1. Na₄AuO in Cmcm: r2SCAN least plasma energy over polarisations 1.71 eV, ratio of the second-greatest to the greatest of the three principal plasma energies 0.81, share of sunlight that a flat surface absorbs 70 %, plasmonic quality −ε1/ε2 at 1550 nm 0.09, reflectance at 1550 nm 43 %, contrast of the reflectance between polarisations at 1550 nm 53 points
2. Zr₅Al₃N in P6₃/mcm, wavelength: 920, thickness: 10: r2SCAN least plasma energy over polarisations 1.86 eV, ratio of the second-greatest to the greatest of the three principal plasma energies 0.46, reflectance at 920 nm 57 %, plasmonic quality −ε1/ε2 at 920 nm 0.00, lightness L* 77, redness a* 1
3. KNaAu₄ in F4̄3m, wavelength: 633, thickness: 10: r2SCAN least plasma energy over polarisations 5.18 eV, ratio of the second-greatest to the greatest of the three principal plasma energies 1, reflectance at 633 nm 74 %, plasmonic quality −ε1/ε2 at 633 nm 1.75, lightness L* 76, redness a* 22
4. Mg₆TlIn₃ in P2₁/m, wavelength: 1240, thickness: 10: r2SCAN least plasma energy over polarisations 6.07 eV, ratio of the second-greatest to the greatest of the three principal plasma energies 0.95, reflectance at 1240 nm 89 %, plasmonic quality −ε1/ε2 at 1240 nm 1.59, lightness L* 94, redness a* 0.00
5. CaY₃Te₄ in Pm3̄m: r2SCAN least plasma energy over polarisations 4.99 eV, ratio of the second-greatest to the greatest of the three principal plasma energies 1, share of sunlight that a flat surface absorbs 49 %, transmittance of daylight through a film 200 nm thick 13 %, plasmonic quality −ε1/ε2 at 555 nm 0.00, reflectance at 555 nm 5 %
6. Ni₂Rh₂Ir in C2/m, wavelength: 633, thickness: 10: r2SCAN least plasma energy over polarisations 4.52 eV, ratio of the second-greatest to the greatest of the three principal plasma energies 0.91, reflectance at 633 nm 79 %, plasmonic quality −ε1/ε2 at 633 nm 0.83, lightness L* 91, redness a* 0.00
7. La₃Mg₂P₂S₂ in R3̄m: r²SCAN+rVV10 least plasma energy over polarisations 0.97 eV, ratio of the second-greatest to the greatest of the three principal plasma energies 1, share of sunlight that a flat surface absorbs 51 %, transmittance of daylight through a film 200 nm thick 5 %, plasmonic quality −ε1/ε2 at 555 nm 0.00, reflectance at 555 nm 12 %
8. Zr₄S₅ in C2/m: r2SCAN least plasma energy over polarisations 0.90 eV, ratio of the second-greatest to the greatest of the three principal plasma energies 0.38, share of sunlight that a flat surface absorbs 41 %, transmittance of daylight through a film 10 nm thick 32 %, plasmonic quality −ε1/ε2 at 633 nm 0.65, reflectance at 633 nm 69 %
9. Ba₄Bi₃SiO₁₂ in R3̄, wavelength: 555, thickness: 200: r2SCAN least plasma energy over polarisations 1.58 eV, ratio of the second-greatest to the greatest of the three principal plasma energies 1, width of the clear window above the lowest plasmon 0.37 eV, reflectance at 555 nm 13 %, plasmonic quality −ε1/ε2 at 555 nm 0.00, lightness L* 45
10. Sr₈Ni₇H₂₄ in Pm3̄m, wavelength: 555, thickness: 200: PBEsol least plasma energy over polarisations 3.62 eV, ratio of the second-greatest to the greatest of the three principal plasma energies 1, reflectance at 555 nm 14 %, plasmonic quality −ε1/ε2 at 555 nm 0.00, lightness L* 45, redness a* 6